{"compound": "TlCuCdS2", "space_group": "P2/c", "method": "r2SCAN+rVV10", "DOS effective mass m_d* of the conduction band [m₀]": 0.62, "N_c at 300 K [cm⁻³]": 1.2e+19, "energy difference between the first and second conduction bands [eV]": 0.23, "hole mass [m₀]": 1.2, "hole DOS mass m_dh [m₀]": 2.0, "effective density of states at the valence band edge at 300 K [cm⁻³]": 7.1e+19}